DFT results

DFT-r2SCAN gives WV$_{8}$Ta$_{3}$ in #156 an interband ε2 (3 eV) of 20 and an interband ε2 (5 eV) of 18.